First-principles data

formula, space group, case, method, remark, result
orthorhombic CrReB, "Cmc2_1, no. 36", -, r²SCAN, -, max. atomic moment 0.86 μB; magnetization 0.11 T; Fermi-level spin polarization magnitude 3 %; E(lowest non-FM order) − E(FM) -0.1 meV per magnetic atom
cubic ordered Hf0.75Ti0.25N, "Pm-3m, no. 221", -, DFT-LDA, doubtful: it includes the strain energy of another functional's geometry, formation energy -2.12 eV/atom
rhombohedral Mg3Mn4O8, "R-3m, no. 166", "double counting: following, kelvin: 600", PBEsol+DMFT at 600 K, -, magnetic-ion contribution to the states at the poorer edge of the DMFT gap (0 if there is no gap or a wide band sets it) 26 %
chalcopyrite In0.5Ga0.5P, "I-42d, no. 122", -, r2SCAN+rVV10, -, static k value 12.1
rutile germanium dioxide, -, -, PBE+D3, -, orientationally averaged effective hole mass (harmonic average) 1.334 m0
cubic BaLi3, "Fm-3m, no. 225", -, PET-OMAD-S (machine-learned potential), -, mean atomic volume 31.8 Å^3/atom
monoclinic Al2HfMoO8, "Cm, no. 8", -, r²SCAN, -, formation energy -3.00 eV/atom
orthorhombic NaMn2F6, "Fdd2, no. 43", -, r2SCAN+U, -, net magnetization 1.00 Bohr magnetons per atom